{"compound": "In4GeSb2Te", "space_group": "I-42m", "method": "r2SCAN + SOC", "remark": "The undoped crystal's own electrons and holes change the coefficient by 10 μV/K or more up to 10¹⁹ per cm³ at 300 K, up to 10¹⁹ at 600 K and up to 10¹⁹ at 900 K, and the second set's often at heavier doping and lower temperature too. Those values, of which some even have their sign reversed, hang on the gap, and on giving electrons and holes the same relaxation time. r2SCAN usually makes a gap too narrow. HSE06 gives these bands a gap of 0.22 eV", "intrinsic σ/τ at 300 K [×10¹⁸ per Ω m s]": 0.30, "intrinsic σ/τ at 600 K [×10¹⁸ per Ω m s]": 0.86, "intrinsic σ/τ at 900 K [×10¹⁸ per Ω m s]": 1.7}
{"compound": "strontium calcium indium arsenide (Sr2CaIn2As4)", "space_group": "C2/m, #12", "method": "HSE06 + SOC", "electrical conductivity per relaxation time σ/τ of the undoped material in its most conductive direction at 600 K [×10¹⁸ per Ω m s]": 0.0085, "electrical conductivity per relaxation time σ/τ of the undoped material in its most conductive direction at 900 K [×10¹⁸ per Ω m s]": 0.17, "undoped electrical conductivity normalised by relaxation time τ (second principal axis, 600 K) [×10¹⁸ per Ω m s]": 0.0065, "undoped electrical conductivity normalised by relaxation time τ (second principal axis, 900 K) [×10¹⁸ per Ω m s]": 0.12, "smallest eigenvalue of the σ/τ tensor at zero doping and 600 K [×10¹⁸ per Ω m s]": 0.0021, "smallest eigenvalue of the σ/τ tensor at zero doping and 900 K [×10¹⁸ per Ω m s]": 0.036}